{"formula": "Gd1 K1 Te2", "sg": "No. 166", "xc": "r2SCAN+rVV10", "electric field gradient (EFG) Vzz at potassium nuclei [×10²¹ V/m²]": -0.82, "potassium electric field gradient (EFG) asymmetry parameter": 0.00, "absolute value of eQV_zz/h at the potassium nucleus [MHz]": 1.20, "highest-frequency K NQR line [MHz]": 0.599, "electric field gradient (EFG) Vzz at gadolinium nuclei [×10²¹ V/m²]": 0.54, "gadolinium electric field gradient (EFG) asymmetry parameter": 0.13}